When Ni5O8 (C2/m) (at 300 K) is calculated with r2SCAN+U, the median mean free path of heat carriers is 130 nm, the median speed of heat-carrying phonons is 4.0 km/s and the median relaxation time of heat-carrying phonons is 28 ps.
When Cu1 La1 S3 Sr1 (Pnma, orthorhombic) (at 600 K) is calculated with DFT (r2SCAN), the median mean free path of heat carriers is 13 nm, the median speed of heat-carrying phonons is 2.5 km/s and the median relaxation time of heat-carrying phonons is 4.4 ps.
We ran DFT (r2SCAN) on La2 N4 W1 (Fddd, orthorhombic) (at 600 K) and found that its median mean free path of heat carriers is 16 nm, its median speed of heat-carrying phonons is 2.5 km/s and its median relaxation time of heat-carrying phonons is 5.9 ps.
We ran DFT (r2SCAN) on LaGaOS2 (Pbcm) (at 600 K) and found that its median mean free path of heat carriers is 6.2 nm, its median speed of heat-carrying phonons is 2.5 km/s and its median relaxation time of heat-carrying phonons is 2.8 ps.